With PET-OMat-S+D3(BJ) (machine-learned potential), we obtain for Mn1 S2 (P-1) a unit-cell volume of 187.3 Å³ and a number of atoms in the cell of 12.
With r2SCAN+U+rVV10, we obtain for Fe1 La1 O6 Sr1 Ti1 (F-43m) a unit cell volume of 478.4 Å³ and a number of formula units Z of 4.